Calculated properties

Q: What does DFT (r2SCAN) give for hexagonal NiHfC (P-62m)?
A: The resistivity–mean free path product along the worst axis is 90.3 ×10⁻¹⁶ Ω m².

Q: What does DFT (r2SCAN) give for tetragonal RhTa₈ (I4/mmm)?
A: The density of states at the Fermi energy is 0.81 per eV per atom.

Task: estimate the hybrid DFT (HSE06) result for a (10-11) film of PtAg2 (about 11 Å thick ({511} on the underlying cubic axes)).
Answer: computed band gap 0.00 eV

Q: What does optB86b-vdW give for monoclinic BiIn₅S₂Se₂Te₅ (Cm) (remark: doubtful: it includes the strain energy of another functional's geometry)?
A: The ΔE_mix vs. C2/m Bi₆S₂Se₂Te₅ and C2/m In₆S₂Se₂Te₅ is 1.491 meV/atom.

Q: What does PET-MAD-S 1.6 (machine-learned potential) give for tetragonal GaInSbP (P4/nmm)?
A: The frequency of the lowest Γ-point optical mode (negative values denote imaginary frequencies) is 41.01 cm⁻¹.

Q: What does DFT (r2SCAN) give for tetragonal Ga₃RhSc₄ (P4/mmm)?
A: The electric field gradient Vzz at Rh is -2.40 ×10²¹ V/m² and the η of the EFG at Rh is 0.00.

Task: estimate the DFT (r2SCAN) result for tetragonal ZnPt₆Fe (P4/mmm).
Answer: rigidity modulus 83.5 GPa, Young's modulus E 224 GPa, transverse contraction ratio 0.34, density ρ 18.2 g/cm^3, inverse volume compressibility 241 GPa and universal anisotropic index 0.41

Task: estimate the DFT (r2SCAN) result for orthorhombic AuCuSe₃ (Pnma).
Answer: computed band gap in the presence of spin-orbit coupling 0.00 eV